Calculated properties

crystal  space group  functional  remark  result
cubic MgPtBi  F-43m  PBE  -  magnetic moment 0.00 μB/formula unit
tetragonal Ba4Hf3VO12  P4/mmm  r²SCAN  another spin order may be lower  magnetic moment 1.0 μB per formula unit
triclinic V6Ga2Al  P-1  r²SCAN  -  magnetic moment 0.00 μB per formula unit
orthorhombic Fe6AlGaGe4  Immm  HSE06  another spin order may be lower  magnetic moment 14.80 μB per formula unit